[r²SCAN with HSE06 band edges] tetragonal AIS, point defect S_In: charge-state transition level (0/+) referenced to the VBM = 0.53 eV, charge-state transition level (0/+) under the CBM = 0.94 eV, charge-state transition level (−/0) referenced to the VBM = 0.91 eV, charge-state transition level (−/0) under the CBM = 0.56 eV